crystal & symmetry & system & measured & theory & remark & result \\
\hline
SnTe & Pnma & electrons & - & r2SCAN + SOC & The undoped crystal's own electrons and holes change the coefficient by 10 μV/K or more up to 10¹⁸ per cm³ at 300 K, up to 10¹⁹ at 600 K and up to 10¹⁹ at 900 K, and the second set's often at heavier doping and lower temperature too. Those values hang on the gap, and on giving electrons and holes the same relaxation time. r2SCAN usually makes a gap too narrow. HSE06 gives these bands a gap of 0.37 eV & maximum power factor per unit relaxation time (PF/τ) at 600 K 32 ×10¹⁰ W/(m K² s); maximum power factor per unit relaxation time (PF/τ) at 900 K 57 ×10¹⁰ W/(m K² s) \\
Hf4MnRu & Pmmn, #59 & - & - & PET-OMat-S (machine-learned potential) & - & ΔE_f -0.29 eV atom⁻¹ \\
InSnBi & Pnma, #62 & +0.5% isotropic strain within the (010) plane & - & AM05 & - & density of states within about 0.4 eV of the Fermi energy 0.535 states/eV per atom \\
Rb2CuAuBr2Cl4 & I4/mmm & - & - & r2SCAN+rVV10 & - & rubidium electric field gradient (V_zz) 1.27 ×10²¹ V/m²; electric field gradient asymmetry η at the rubidium nucleus 0.00; magnitude of the Rb quadrupole coupling constant 4.11 MHz; highest ν_NQR(Rb) 2.06 MHz; copper electric field gradient (V_zz) -3.98 ×10²¹ V/m²; electric field gradient asymmetry η at the copper nucleus 0.00 \\
BaAlGeH & P3m1 & - & - & r²SCAN & - & elastic modulus c11 127 GPa; elastic modulus c12 27.5 GPa; elastic modulus c13 23.2 GPa; elastic modulus c33 72.8 GPa; elastic modulus c44 41.9 GPa; elastic modulus c14 -16.3 GPa \\
TiAg2Sb & P4/mmm, #123 & - & - & DFT-LDA & - & ΔE_f -0.14 eV atom⁻¹ \\
Ca2TiRh5Si2 & P4/mbm, #127 & - & - & r²SCAN & - & interband part of Im ε(ω) at a photon energy of 3 eV 15; interband part of Im ε(ω) at a photon energy of 5 eV 7.5 \\
bowieite (Rh2S3) & - & - & - & r²SCAN & - & percentage lattice strain Δa/a at 1% volume dilatation 0.36; percent change in lattice parameter b per 1% change in volume 0.30; per cent change in c-axis length for a unit-cell volume change of 1 per cent 0.33 \\
ordered GaP0.2As0.2Sb0.6 & R3m, #160 & - & - & PET-OMAD-S (machine-learned potential) & - & volume 25.5 Å³ per atom \\
CrH16C8O2Br2 & P-1, #2 & - & - & r2SCAN+rVV10 & - & Bader volume averaged over Cr sites 12.0 Å^3; Bader volume averaged over H sites 5.9 Å^3; Bader volume averaged over C sites 8.1 Å^3; Bader volume averaged over O sites 11.5 Å^3; Bader volume averaged over Br sites 35.1 Å^3 \\
R-Nb2O5 & C2/m, #12 & for T = 300 K & Nb2O5 (amorphous): thermal conductivity = 1.1 W/(m K) (film, 298 K, after heating to 500 C, picosecond thermoreflectance) & r²SCAN & - & κ_L,a 7.1 W/(m·K); κ_L along b 11 W/(m·K); lattice thermal conductivity along [001] 10 W/(m·K) \\
Ni2SnTe & P-6m2, #187 & - & - & r²SCAN & - & position of the reflectivity dip 490 nm; dip reflectance 43 % \\
Li2PdO2 & Immm, #71 & hydrogen interstitial & - & r2SCAN with HSE06 band edges & - & number of unpaired electrons in the +1 charge state 0.00; number of unpaired electrons in the 0 charge state 1; number of unpaired electrons in the -1 charge state 2 \\
NaAg2TcCl8 & P2/m, #10 & - & - & r2SCAN+rVV10 & - & ⟨q_Bader⟩(Na) 0.88 e; ⟨q_Bader⟩(Ag) 0.73 e; ⟨q_Bader⟩(Tc) 1.72 e; ⟨q_Bader⟩(Cl) -0.51 e \\
In2GaSn & Fm-3m, #225 & - & - & r²SCAN & - & L* value 96; redness (a*) 0.00; yellowness (b*) 0.00; colour coordinate C* (CIELAB) 0.00 \\
Li2CrTiSe4 & P2/m, #10 & - & - & r²SCAN & - & volume 18.9 Å³ per atom \\